We ran r2SCAN on AgF₆LiPd in P3̄1c and found that its Vzz(Li) is -0.015 ×10²¹ V/m², its Li-site field-gradient asymmetry parameter is 0.00, its magnitude of e²qQ/h at the Li site is 0.015 MHz, its position of the highest-frequency peak in the lithium NQR spectrum is 0.007 MHz, its Vzz(Ag) is -3.09 ×10²¹ V/m² and its Ag-site field-gradient asymmetry parameter is 0.00.
When AlTe (aluminum monotelluride) in R3̄m is calculated with r²SCAN+rVV10 shifted to the HSE06 gap, the calculated E_onset − Eg is 1.05 eV, the direct absorption edge (α = 10 μm⁻¹) is 3.15 eV, the 589 nm absorption coefficient due to k-conserving transitions is 0.00 per μm and the ideal solar cell efficiency η (thickness L = 0.5 μm, direct absorption) is 7.2 %.
We ran derived from AMSET without the carriers' screening of phonons (r²SCAN's bands fitted to HSE06's, with spin-orbit coupling), and from the phonons' Boltzmann equation (r²SCAN) on MoO₁₂Sc₆ in R3̄ and found that its peak n-type ZT at 900 K with the lattice thermal conductivity scaled from 300 K is 0.050.
When GdScO₃(110) (Pnma) on CaPdF₆(011̄2) (R3̄) is calculated with r²SCAN+rVV10, the interfacial work of separation is 1.01 J m-2, the shortest interatomic distance across the interface is 2.14 Å and the interfacial dipole energy is -1.07 eV.
We ran r2SCAN on AuMoPd₂ in R3m and found that its 4d-projected local density of states at the Fermi level per eV per molybdenum atom is 1.36, its 4d-projected local density of states at the Fermi level per eV per palladium atom is 0.63 and its 5d-projected local density of states at the Fermi level per eV per gold atom is 0.12.
When the (310) surface of Na4Ba8IBr3O24 in Pm-3m is calculated with r2SCAN, the γ_surf is 0.95 J m-2.
When C₇H₇MgNO₆ in C2/c is calculated with r²SCAN and r²SCAN+rVV10, the frequency of the highest polar LO mode is 3435 cm⁻¹.
When AsGa₂N in P3m1 (+0.5% isotropic strain within the (0001) plane) is calculated with LDA, the atomic volume is 16.3 Å^3/atom.
We ran r2SCAN on the 193Ir Mössbauer parameters of Ga₃Ir₂Ni in P4/mmm and found that its Ir isomer shift δ (vs. Ir metal) is -1.04 mm/s.
When BeTe (beryllium telluride) in F4̄3m ([110]–[001] shear strain: +3.38%) is calculated with r²SCAN0, the calculated bandgap energy is 3.40 eV. In the lab, unstrained BeTe (F-43m) shows a band gap of 2.8 eV.
When C₃₆H₃₈ in P1̄ is calculated with r²SCAN+rVV10 shifted to the HSE06 gap, the calculated E_onset − Eg is 0.01 eV, the direct absorption edge (α = 10 μm⁻¹) is 3.36 eV and the 589 nm absorption coefficient due to k-conserving transitions is 0.00 per μm.
We ran r2SCAN on PtRhTa₆ in Pm3̄ and found that its free-carrier plasma frequency is 2.81 eV, its Fermi velocity vF (rms) is 2.58 ×10⁵ m/s and its ρλ is 18.8 ×10⁻¹⁶ Ω m².
When Cu₂Zn(SO₃)₂·2H₂O in P2₁/c is calculated with HSE06, the calculated minimum vertical gap between the valence and conduction bands is 5.67 eV and the calculated E_gap with SO coupling is 5.49 eV.
We ran r²SCAN+rVV10 on BaHoAuTe3 in Cmcm and found that its energy separation between the two highest valence bands is 0.10 eV.
When C₅H₄O₂ in Pna2₁ is calculated with r²SCAN+rVV10 shifted to the HSE06 gap, the direct absorption edge (α = 1 μm⁻¹) is 4.14 eV, the calculated E_onset − Eg is 0.12 eV, the direct absorption edge (α = 10 μm⁻¹) is 4.19 eV, the 589 nm absorption coefficient due to k-conserving transitions is 0.00 per μm and the ideal solar cell efficiency η (thickness L = 0.5 μm, direct absorption) is 0.0 %.
When Br₂Cl₂CrRb₂ in I4/mmm (in the unit cell of Rb₂MgCl₂Br₂) is calculated with PBEsol, the DOS within ~0.2 eV of EF is 0.145 states/eV per atom, the near-EF spin polarization is 100 % and the largest on-site spin moment is 3.641 μB.